Calculated properties

Ta₁₁W (#65)
functional: PET-OMAD-S (machine-learned potential)
unit cell volume: 419.5 Å³
number of formula units Z: 2

Heusler Co₂TiAl (#225)
functional: rev-vdW-DF2
unit cell volume: 194.7 Å³
number of atoms in the cell: 16

Mn4FePtPd4 (P4mm)
functional: r2SCAN
remark: not the ground state
unit cell volume: 147.7 Å³
number of formula units Z: 1
volume per atom: 14.77 Å³

CdGa (#187)
functional: r2SCAN
unit cell volume: 41.51 Å³
number of formula units Z: 1
volume per atom: 20.75 Å³

Sn3C3Si2 (P3m1)
functional: PBE
unit cell volume (Z = 1): 140.1 Å³

Rb₂LiAlAs₂ (#51)
functional: HSE06+D3
unit cell volume (Z = 2): 330.2 Å³
volume per atom: 27.52 Å³

SrTiO₃ (#99)
functional: SevenNet-l3i5+D3(BJ) (machine-learned potential)
unit cell volume (Z = 1): 60.17 Å³

MoOs₂Al (#225)
functional: r2SCAN+rVV10
unit cell volume (Z = 4): 227.1 Å³

rock-salt CsBr (#225)
functional: LAK
unit cell volume: 385.8 Å³
number of formula units Z: 4

K₂MoCl₄Br₂ (#139)
functional: PBEsol
unit cell volume: 490.9 Å³
number of atoms in the cell: 18

ZrTi₃Co₄Si₄ (#107)
functional: PBEsol
unit cell volume: 322.0 Å³
number of formula units Z: 2

ordered Al₀.₂₅In₀.₇₅P₀.₂₅As₀.₂₅Sb₀.₅ (#38)
functional: r2SCAN
unit cell volume (16 atoms): 471.4 Å³

LaFe₄Al₃O₁₂ (#1)
functional: r2SCAN+U
unit cell volume: 196.0 Å³
number of atoms in the cell: 20
volume per atom: 9.800 Å³

YIn₃N₄ (#215)
functional: PBEsol
unit cell volume (Z = 1): 128.5 Å³

cubic SrZrO₃
functional: r2SCAN
unit cell volume: 71.50 Å³
number of atoms in the cell: 5
volume per atom: 14.30 Å³

Fe₃Pt (#223)
functional: PBE
unit cell volume: 105.8 Å³
number of atoms in the cell: 8
volume per atom: 13.22 Å³

SrIr₂B₂ (#70)
functional: PET-OMAD-S (machine-learned potential)
unit cell volume (Z = 8): 601.8 Å³

K₂CuBi (#63)
functional: r2SCAN+rVV10
unit cell volume (16 atoms): 530.2 Å³

ZrOsAl (#38)
functional: r2SCAN
unit cell volume (Z = 8): 406.8 Å³

TiO₂ (#154)
functional: PBE
unit cell volume: 181.5 Å³
number of formula units Z: 3

CSi11 (Pmm2)
functional: PBEsol
unit cell volume (Z = 1): 217.5 Å³
volume per atom: 18.12 Å³

Cd₂V₂O₇ (#227)
functional: PBEsol
unit cell volume (Z = 8): 977.4 Å³

Cs₃IrF₆ (#12)
functional: HSE06
unit cell volume (Z = 2): 441.0 Å³
volume per atom: 22.05 Å³

Fe4PtPd (F-43m)
functional: PBEsol
unit cell volume (Z = 4): 294.4 Å³